Simulation summary

Q: What does DFT-HSE06 give for substitutional tin on the antimony site in RbSbBrF3 (space group P-1, triclinic) (remark: further charges may be stable)?
A: The transition level above valence band (+1/-1) is 1.72 eV and the transition level below conduction band (+1/-1) is 3.06 eV.

Q: What does DFT-PBEsol give for Li2CdSiTe4 (space group I-42m, tetragonal) (-2.25% strain along the [001] axis, no transverse cell relaxation)?
A: The theoretical band gap is 1.25 eV.

Q: What does r2SCAN with HSE06 band edges give for Sb on AlN(0001) (remark: this method failed its lab check)?
A: The electron barrier is 2.52 eV and the hole barrier is 3.08 eV.

Q: What does r2SCAN+U give for Y2CoGeO6 (space group P21/c) (at 300 K)?
A: The frequency below which heat is carried in 100 nm grains (50%) is 88 cm-1 and the frequency below which heat is carried in 100 nm grains (90%) is 257 cm-1.

Q: What does DFT-r2SCAN give for IrZnIn (space group Pmmm, orthorhombic) (remark: metallic, and in good metals electrons carry most of the heat)?
A: The bulk over shear modulus is 2.26, the longitudinal sound speed is 4.43 km/s, the transverse sound speed is 2.34 km/s, the mean sound speed is 2.61 km/s, the Debye temperature is 292 K and the minimum lattice thermal conductivity is 0.71 W/(m K).

Q: What does DFT-r2SCAN give for Fe2NiP (space group I-4)?
A: The shear modulus is 73 GPa and the Young's modulus is 192 GPa.

Task: estimate the r2SCAN+rVV10 result for plutonium(III) iodide (PuI3) (space group R-3, rhombohedral).
Answer: electron density of states mass 20 m_e, effective density of conduction states at 300 K 2.3e+21 per cm³, distance to the next conduction band of its spin 0.02 eV, hole density of states mass 26 m_e, effective density of valence states at 300 K 3.4e+21 per cm³ and distance to the next valence band of its spin 0.02 eV

Task: estimate the r2SCAN+rVV10 result for Zn(NH3)2Cl (space group C2/c, monoclinic).
Answer: electrons per atom (filled shells, Zn 3d) 10, band centre from the Fermi level (filled shells, Zn 3d) -6.33 eV, electrons per atom (filled shells, N 2p) 4.4, band centre from the Fermi level (filled shells, N 2p) -6.44 eV, electrons per atom (filled shells, H 1s) 0.4 and band centre from the Fermi level (filled shells, H 1s) -7.50 eV